Calculated properties

We ran hybrid DFT (HSE06) on L12-ordered Au3Cu and found that its mean Fermi velocity is 10.07 10⁵ m/s.